First-principles data

formula  symmetry  method  result
monoclinic Ba3Sr4  C2/m  r2SCAN  number of 5p electrons per barium atom in filled states 6.0; normalized first moment of the occupied Ba 5p projected density of states about E_F -14.78 eV
YNb2O6  C2/m  r2SCAN  number of 4d electrons per yttrium atom in filled states 1.1; normalized first moment of the occupied Y 4d projected density of states about E_F -6.37 eV; number of 4d electrons per niobium atom in filled states 2.7; normalized first moment of the occupied Nb 4d projected density of states about E_F -6.70 eV; number of 2p electrons per oxygen atom in filled states 4.9; normalized first moment of the occupied O 2p projected density of states about E_F -6.08 eV
rhombohedral Ba7Ir(BO3)6  R-3  r2SCAN  number of 5p electrons per barium atom in filled states 5.9; centre of gravity of the occupied Ba 5p states with respect to the top of the valence band -11.26 eV; number of 5d electrons per iridium atom in filled states 6.8; centre of gravity of the occupied Ir 5d states with respect to the top of the valence band -2.94 eV; number of 2p electrons per boron atom in filled states 1.1; centre of gravity of the occupied B 2p states with respect to the top of the valence band -4.73 eV
SrMg2Br6  P-31m  r2SCAN+rVV10  number of 4p electrons per bromine atom in filled states 5.8; centre of gravity of the occupied Br 4p states with respect to the top of the valence band -1.33 eV
orthorhombic Ca2ZnHfS5  Cmc2_1  r2SCAN  number of 3d electrons per zinc atom in filled states 10; centre of gravity of the occupied Zn 3d states with respect to the top of the valence band -6.26 eV; number of 5d electrons per hafnium atom in filled states 2.6; number of 3p electrons per sulfur atom in filled states 5.1; centre of gravity of the occupied S 3p states with respect to the top of the valence band -2.31 eV
tetragonal Ba2Zn4AlGe3  P-4m2  r2SCAN  number of 4s electrons per germanium atom in filled states 1.7; normalized first moment of the occupied Ge 4s projected density of states about E_F -8.38 eV; number of 4p electrons per germanium atom in filled states 3.9; normalized first moment of the occupied Ge 4p projected density of states about E_F -2.52 eV
monoclinic TlAgBeF4  P2_1/m  r2SCAN  number of 2p electrons per fluorine atom in filled states 5.6; centre of gravity of the occupied F 2p states with respect to the top of the valence band -3.51 eV
orthorhombic HfFeSi  Pnma  r2SCAN  number of 5d electrons per hafnium atom in filled states 3.3; normalized first moment of the occupied Hf 5d projected density of states about E_F -2.72 eV; number of 3d electrons per iron atom in filled states 6.8; normalized first moment of the occupied Fe 3d projected density of states about E_F -2.63 eV; number of 3p electrons per silicon atom in filled states 3.2; normalized first moment of the occupied Si 3p projected density of states about E_F -3.68 eV